First-principles data

When CaPdIn4 (Cmcm) is calculated with r2SCAN meta-GGA, the volume of the unit cell (24 atoms) is 567.1 Å³.
When Mg$_3$Y$_2$As$_4$ (P$\bar{4}$3m, no. 215) is calculated with r2SCAN meta-GGA, the unit cell volume (Z = 1) is 260.3 Å³.
We ran r2SCAN meta-GGA on In$_2$Cu (P$\bar{3}$m1, no. 164) and found that its unit cell volume is 61.64 Å³ and its number of atoms in the cell is 3.
We ran r2SCAN+D3(BJ) on ScSe$_3$ (Cmcm, no. 63) and found that its unit cell volume is 335.2 Å³ and its number of atoms in the cell is 16.
We ran HSE06+D3 on Kr (P63/mmc) and found that its unit cell volume (2 atoms) is 111.2 Å³ and its volume per atom is 55.61 Å³.
When La4Tl3 (R-3) is calculated with r2SCAN meta-GGA, the volume of the unit cell (hexagonal axes) is 1340 Å³ and the number of atoms in the cell is 42.
When SnSbSe (Pmn2$_1$, no. 31) is calculated with BEEF-vdW, the unit cell volume is 197.6 Å³, the number of atoms in the cell is 6 and the volume per atom is 32.93 Å³.
We ran r2SCAN meta-GGA on V$_{12}$Ga$_3$Si (Pmmm, no. 47) and found that its unit-cell volume (16 atoms) is 215.0 Å³.
We ran r2SCAN meta-GGA on Hf6InSb2 (P-62m) and found that its unit-cell volume is 198.0 Å³ and its number of formula units Z is 1.
When LiYbW$_2$O$_8$ (P2/c, no. 13) is calculated with PBE0, the conventional cell volume (24 atoms) is 289.2 Å³.
When MnPO$_3$ (C2/m, no. 12) is calculated with rev-vdW-DF2, the unit cell volume is 236.0 Å³, the number of atoms in the cell is 20 and the volume per atom is 11.80 Å³.
When Sr3Al2SnGe (Imm2) is calculated with r2SCAN+D3(BJ)-ATM, the unit cell volume is 416.0 Å³ and the number of atoms in the cell is 14.
When CsNb$_2$CSe$_2$ (P4/mmm, no. 123) is calculated with r2SCAN+rVV10, the cell volume (Z = 1) is 138.8 Å³.
We ran r2SCAN+rVV10 on WPt2Co (Cmcm) (remark: doubtful) and found that its cell volume is 225.9 Å³ and its number of atoms in the cell is 16.
We ran PET-OMAD-S (machine-learned potential) on Mg$_4$TeO$_7$ (R3, no. 146) and found that its conventional cell volume (hexagonal axes, Z = 3) is 437.6 Å³ and its volume per atom is 12.15 Å³.
When Zr4Al3C6 (P63/mmc) is calculated with SevenNet-l3i5 (machine-learned potential), the conventional cell volume is 324.7 Å³ and the number of atoms in the cell is 26.
When zinc-blende CdS (F-43m) is calculated with DFT (PBEsol), the volume of the conventional unit cell is 197.6 Å³ and the number of formula units Z is 4.
We ran optB88-vdW on Ca$_2$RuIrO$_6$ (C2/m, no. 12) (remark: doubtful) and found that its conventional cell volume is 228.9 Å³ and its number of formula units Z is 2.
When LaIrSi$_3$ (I4mm, no. 107) is calculated with RPBE, the unit cell volume (10 atoms) is 186.3 Å³.
When Cs$_6$HgBiF$_2$ (Fm$\bar{3}$m, no. 225) is calculated with DFT (PBEsol), the conventional cell volume is 1612 Å³ and the number of atoms in the cell is 40.
We ran r2SCAN meta-GGA on BaMgSi (Pnma) and found that its conventional cell volume (12 atoms) is 333.3 Å³.
We ran DFT-LDA on ordered Cd$_{0.5}$Zn$_{0.5}$SnO$_2$ (Pm, no. 6) and found that its unit cell volume is 118.5 Å³, its number of atoms in the cell is 8 and its volume per atom is 14.82 Å³.
We ran r2SCAN+D3(BJ) on LiYI$_4$ (C2/m, no. 12) and found that its unit cell volume (12 atoms) is 444.3 Å³.
We ran PBE+D3 on silver orthoperiodate (R$\bar{3}$c, no. 167) and found that its unit cell volume (hexagonal axes) is 987.8 Å³, its number of atoms in the cell is 72 and its volume per atom is 13.72 Å³.